crystal & space group & case & method & remark & result \\
\hline
Ag2CdSiTeSe3 & Cm & electrons & HSE06 with spin–orbit coupling & - & maximum power factor divided by relaxation time at 300 K 1.5 ×10¹⁰ W/(m K² s); maximum power factor divided by relaxation time at 600 K 3.9 ×10¹⁰ W/(m K² s); maximum power factor divided by relaxation time at 900 K 8.2 ×10¹⁰ W/(m K² s) \\
half-Heusler MgCuSb & - & CB electrons & HSE06 with spin–orbit coupling & - & maximum power factor divided by relaxation time at 300 K 1.2 ×10¹⁰ W/(m K² s); maximum power factor divided by relaxation time at 600 K 4.8 ×10¹⁰ W/(m K² s); maximum power factor divided by relaxation time at 900 K 10 ×10¹⁰ W/(m K² s) \\
orthorhombic Pb2Sb2O7 & Ima2, no. 46 & p-type transport & HSE06 with spin–orbit coupling & - & maximum power factor divided by relaxation time at 300 K 13 ×10¹⁰ W/(m K² s); maximum power factor divided by relaxation time at 600 K 17 ×10¹⁰ W/(m K² s); maximum power factor divided by relaxation time at 900 K 17 ×10¹⁰ W/(m K² s) \\
BaAg2SiSeS3 & P1 & electrons & HSE06 with spin–orbit coupling & - & maximum power factor divided by relaxation time at 300 K 2.5 ×10¹⁰ W/(m K² s); maximum power factor divided by relaxation time at 600 K 8.4 ×10¹⁰ W/(m K² s); maximum power factor divided by relaxation time at 900 K 16 ×10¹⁰ W/(m K² s) \\
ZnF2 & Pbcn & electrons & r²SCAN with spin–orbit coupling & - & maximum power factor divided by relaxation time at 300 K 2.8 ×10¹⁰ W/(m K² s); maximum power factor divided by relaxation time at 600 K 7.8 ×10¹⁰ W/(m K² s); maximum power factor divided by relaxation time at 900 K 14 ×10¹⁰ W/(m K² s) \\
InAlS3 & Cmc21 & electrons & r²SCAN with spin–orbit coupling & - & maximum power factor divided by relaxation time at 300 K 8.4 ×10¹⁰ W/(m K² s); maximum power factor divided by relaxation time at 600 K 25 ×10¹⁰ W/(m K² s); maximum power factor divided by relaxation time at 900 K 39 ×10¹⁰ W/(m K² s) \\
AgIn2AsTe2 & I-4m2, no. 119 & p-type transport & HSE06 with spin–orbit coupling & - & largest ratio of power factor to scattering time at 300 K with a thermopower of at least 100 μV/K in magnitude 5.1 ×10¹⁰ W/(m K² s); largest ratio of power factor to scattering time at 600 K with a thermopower of at least 100 μV/K in magnitude 19 ×10¹⁰ W/(m K² s) \\
tetragonal CsAuI3 perovskite & - & CB electrons & r²SCAN with spin–orbit coupling & The undoped crystal's own electrons and holes change the coefficient by 10 μV/K or more up to 10¹⁸ per cm³ at 600 K and up to 10¹⁹ at 900 K, and the second set's often at heavier doping and lower temperature too. Those values hang on the gap, and on giving electrons and holes the same relaxation time. r2SCAN usually makes a gap too narrow. HSE06 gives these bands a gap of 0.73 eV & maximum power factor divided by relaxation time at 300 K 18 ×10¹⁰ W/(m K² s); maximum power factor divided by relaxation time at 600 K 32 ×10¹⁰ W/(m K² s); maximum power factor divided by relaxation time at 900 K 44 ×10¹⁰ W/(m K² s) \\
Mg4P6ON12 & I-43m & electrons & r²SCAN with spin–orbit coupling & - & maximum power factor divided by relaxation time at 300 K 3.0 ×10¹⁰ W/(m K² s); maximum power factor divided by relaxation time at 600 K 7.6 ×10¹⁰ W/(m K² s); maximum power factor divided by relaxation time at 900 K 12 ×10¹⁰ W/(m K² s) \\
C4H10CaN2O10 & C2/c & holes & r²SCAN with spin–orbit coupling & The holes are so heavy that they may hop rather than move in bands, which the calculation assumes & maximum power factor divided by relaxation time at 300 K 3.6 ×10¹⁰ W/(m K² s); maximum power factor divided by relaxation time at 600 K 2.7 ×10¹⁰ W/(m K² s); maximum power factor divided by relaxation time at 900 K 2.4 ×10¹⁰ W/(m K² s) \\
CaAu2SnSe4 & I222 & electrons & HSE06 with spin–orbit coupling & - & maximum power factor divided by relaxation time at 300 K 6.5 ×10¹⁰ W/(m K² s); maximum power factor divided by relaxation time at 600 K 13 ×10¹⁰ W/(m K² s); maximum power factor divided by relaxation time at 900 K 20 ×10¹⁰ W/(m K² s) \\
YScO3 & P63cm, no. 185 & p-type transport & r²SCAN with spin–orbit coupling & - & maximum power factor divided by relaxation time at 300 K 14 ×10¹⁰ W/(m K² s); maximum power factor divided by relaxation time at 600 K 20 ×10¹⁰ W/(m K² s) \\
CsAg(NO3)2 & C2/m, no. 12 & p-type transport & r²SCAN with spin–orbit coupling & The holes are so heavy that they may hop rather than move in bands, which the calculation assumes & maximum power factor divided by relaxation time at 300 K 9.5 ×10¹⁰ W/(m K² s); maximum power factor divided by relaxation time at 600 K 9.3 ×10¹⁰ W/(m K² s); maximum power factor divided by relaxation time at 900 K 8.2 ×10¹⁰ W/(m K² s) \\
YCuMgTe3 & P21/m & electrons & HSE06 with spin–orbit coupling & - & largest ratio of power factor to scattering time at 300 K with a thermopower of at least 100 μV/K in magnitude 3.8 ×10¹⁰ W/(m K² s); largest ratio of power factor to scattering time at 900 K with a thermopower of at least 100 μV/K in magnitude 23 ×10¹⁰ W/(m K² s) \\
Lu2MoO6 & C2/c & electrons & r²SCAN with spin–orbit coupling & The electrons are so heavy that they may hop rather than move in bands, which the calculation assumes & maximum power factor divided by relaxation time at 300 K 2.9 ×10¹⁰ W/(m K² s); maximum power factor divided by relaxation time at 600 K 2.9 ×10¹⁰ W/(m K² s); maximum power factor divided by relaxation time at 900 K 2.8 ×10¹⁰ W/(m K² s) \\
BiSiTe3 & P-31m, no. 162 & p-type transport & HSE06 with spin–orbit coupling & - & maximum power factor divided by relaxation time at 300 K 9.0 ×10¹⁰ W/(m K² s); maximum power factor divided by relaxation time at 600 K 25 ×10¹⁰ W/(m K² s); maximum power factor divided by relaxation time at 900 K 41 ×10¹⁰ W/(m K² s) \\
C8H6CdCl2N4 & Cmcm & electrons & r²SCAN with spin–orbit coupling & - & maximum power factor divided by relaxation time at 300 K 7.4 ×10¹⁰ W/(m K² s); maximum power factor divided by relaxation time at 600 K 11 ×10¹⁰ W/(m K² s); maximum power factor divided by relaxation time at 900 K 12 ×10¹⁰ W/(m K² s) \\
BaZn2Sb2 & Pnma, no. 62 & p-type transport & r²SCAN with spin–orbit coupling & The undoped crystal's own electrons and holes change the coefficient by 10 μV/K or more up to 10¹⁹ per cm³ at 300 K, up to 10²⁰ at 600 K and up to 10²⁰ at 900 K, and the second set's often at heavier doping and lower temperature too. Those values, of which some even have their sign reversed, hang on the overlap, and on giving electrons and holes the same relaxation time. r2SCAN can close a real gap. HSE06 gives these bands a gap of 0.05 eV & largest ratio of power factor to scattering time at 600 K with a thermopower of at least 100 μV/K in magnitude 8.8 ×10¹⁰ W/(m K² s); largest ratio of power factor to scattering time at 900 K with a thermopower of at least 100 μV/K in magnitude 18 ×10¹⁰ W/(m K² s) \\
CdInSbS & R3m, no. 160 & CB electrons & HSE06 with spin–orbit coupling & - & maximum power factor divided by relaxation time at 300 K 1.0 ×10¹⁰ W/(m K² s); maximum power factor divided by relaxation time at 600 K 3.5 ×10¹⁰ W/(m K² s); maximum power factor divided by relaxation time at 900 K 6.8 ×10¹⁰ W/(m K² s) \\
cubic perovskite CsMgF3 & - & CB electrons & HSE06 with spin–orbit coupling & - & maximum power factor divided by relaxation time at 300 K 2.8 ×10¹⁰ W/(m K² s); maximum power factor divided by relaxation time at 600 K 7.7 ×10¹⁰ W/(m K² s); maximum power factor divided by relaxation time at 900 K 14 ×10¹⁰ W/(m K² s) \\
tetradymite-type Sb2Te2Se & R-3m, no. 166 & CB electrons & r²SCAN with spin–orbit coupling & The undoped crystal's own electrons and holes change the coefficient by 10 μV/K or more up to 10¹⁸ per cm³ at 300 K, up to 10¹⁹ at 600 K and up to 10¹⁹ at 900 K, and the second set's often at heavier doping and lower temperature too. Those values, of which some even have their sign reversed, hang on the gap, and on giving electrons and holes the same relaxation time. r2SCAN usually makes a gap too narrow. HSE06 gives these bands a gap of 0.03 eV & maximum power factor divided by relaxation time at 600 K 37 ×10¹⁰ W/(m K² s); maximum power factor divided by relaxation time at 900 K 70 ×10¹⁰ W/(m K² s) \\
SnGeTe2 & R-3m & holes & HSE06 with spin–orbit coupling & - & maximum power factor divided by relaxation time at 300 K 33 ×10¹⁰ W/(m K² s); maximum power factor divided by relaxation time at 600 K 99 ×10¹⁰ W/(m K² s); maximum power factor divided by relaxation time at 900 K 170 ×10¹⁰ W/(m K² s) \\
K2PdAs2 & Cmcm & holes & HSE06 with spin–orbit coupling & - & maximum power factor divided by relaxation time at 300 K 32 ×10¹⁰ W/(m K² s); maximum power factor divided by relaxation time at 600 K 54 ×10¹⁰ W/(m K² s); maximum power factor divided by relaxation time at 900 K 65 ×10¹⁰ W/(m K² s) \\
Ruddlesden-Popper Sr2TiO4 & I4/mmm, no. 139 & p-type transport & HSE06 with spin–orbit coupling & - & maximum power factor divided by relaxation time at 300 K 20 ×10¹⁰ W/(m K² s); maximum power factor divided by relaxation time at 600 K 43 ×10¹⁰ W/(m K² s); maximum power factor divided by relaxation time at 900 K 53 ×10¹⁰ W/(m K² s) \\